First-principles data

Calculations on Cr1 Cs2 F6 Rb1 (space group Fm-3m) with HSE06 yield a cell volume of 790.9 Å³ and a number of formula units Z of 4.
With MACE-MPA-0 (machine-learned potential), we obtain for Fe1 Ti2 (space group Cmcm) a cell volume (Z = 4) of 168.5 Å³.
Calculations on Al1 B2 Ga1 In2 Sb6 (space group P1) with PET-OMat-S (machine-learned potential) yield a cell volume of 330.6 Å³, a number of formula units Z of 1 and a volume per atom of 27.55 Å³.
Calculations on Cu3 Te4 Ti1 (space group P-43m) with r2SCAN+rVV10 yield a cell volume (8 atoms) of 201.1 Å³.
With r2SCAN+U, we obtain for Ir1 O5 V2 (space group C2/c) a cell volume of 327.0 Å³ and a number of atoms in the cell of 32.
With LDA, we obtain for Cu2 O4 Pt1 (space group I4<sub>1</sub>/a) a cell volume (Z = 4) of 283.3 Å³.
Calculations on Ta2O5 (space group Pmmn) with r2SCAN+D3(BJ) yield a cell volume of 192.5 Å³ and a number of atoms in the cell of 14.
Calculations on Mo2 Ta1 W3 (space group P4/mmm) with HSE06 yield a cell volume of 95.98 Å³ and a number of atoms in the cell of 6.
With PBEsol, we obtain for O2 Si1 (space group P2<sub>1</sub>2<sub>1</sub>2<sub>1</sub>) a cell volume of 358.0 Å³, a number of formula units Z of 8 and a volume per atom of 14.92 Å³.
Calculations on Co1 Mn4 Nb6 Pd1 (space group I4/mmm) with PBEsol yield a cell volume of 344.0 Å³ and a number of atoms in the cell of 24.
With HSE06, we obtain for As1 La3 P1 Se1 (space group C2/c) a cell volume of 680.3 Å³ and a number of formula units Z of 4.
Calculations on Sc3HfTi2P6 (space group C2/m) with r2SCAN yield a cell volume of 418.2 Å³, a number of formula units Z of 2 and a volume per atom of 17.43 Å³.
Calculations on bilayer nickelate La<sub>3</sub>Ni<sub>2</sub>O<sub>6</sub> with r2SCAN yield a cell volume (22 atoms) of 303.4 Å³.
Calculations on rock-salt AlAs (space group Fm-3m) with rev-vdW-DF2 yield a cell volume (Z = 4) of 148.6 Å³.
Calculations on NbW3Mo4 (space group Pmmm) with r2SCAN yield a cell volume (Z = 1) of 127.8 Å³.
With MACE-MPA-0 (machine-learned potential), we obtain for Ge2 Ir1 Ni3 Si2 (space group Pm) a cell volume (8 atoms) of 108.1 Å³.
With PBE, we obtain for In1 O3 Sc1 (space group C2/m) a cell volume (Z = 4) of 263.2 Å³.
With r2SCAN+rVV10, we obtain for Ni2SeBr2 (space group P-3m1) a cell volume (5 atoms) of 101.2 Å³ and a volume per atom of 20.25 Å³.
With PBEsol, we obtain for rocksalt SrS a cell volume (8 atoms) of 213.5 Å³.
Calculations on B1 Ga1 N1 P1 (space group P-6m2) with PBE+D3 yield a cell volume (4 atoms) of 62.36 Å³.
With LDA, we obtain for rock-salt InN (space group Fm-3m) a cell volume of 100.1 Å³, a number of formula units Z of 4 and a volume per atom of 12.51 Å³.
With r2SCAN+rVV10, we obtain for FrTiSe2 (space group C2/c) a cell volume of 569.9 Å³ and a number of atoms in the cell of 16.
Calculations on Al5 Co2 Cu1 Ni2 (space group P2/m) with SG4 yield a cell volume (Z = 1) of 117.9 Å³.
With r2SCAN+rVV10, we obtain for La1 Si2 (space group P6/mmm) a cell volume (Z = 1) of 64.53 Å³ and a volume per atom of 21.51 Å³.